We ran r²SCAN on perovskite PbRuO3 in Pnma and found that its volume of the unit cell is 247.6 Å³ and its number of atoms in the cell is 20.
We ran PBE+D3(BJ) on Sb2Se2Te in R3m and found that its volume of the unit cell (hexagonal axes, 15 atoms) is 418.3 Å³.
We ran TM on SrSi2 in P-3m1 and found that its volume of the unit cell is 67.96 Å³ and its number of atoms in the cell is 3.
We ran LDA on Hf2CN4 in P-3m1 and found that its volume of the unit cell is 82.76 Å³ and its number of atoms in the cell is 7.
When Zr3C2 in R-3m is calculated with GGA-PBEsol, the volume of the unit cell (hexagonal axes) is 228.9 Å³ and the number of formula units Z is 3.
When La2Y3PdPt in P-1 is calculated with r²SCAN, the volume of the unit cell is 399.5 Å³ and the number of formula units Z is 2.
When KCeHg4 in F-43m is calculated with GGA-PBE, the volume of the unit cell (24 atoms) is 673.2 Å³.
When Ge5C3 in I-42m is calculated with SCAN+rVV10, the volume of the unit cell (Z = 2) is 226.6 Å³ and the volume per atom is 14.16 Å³.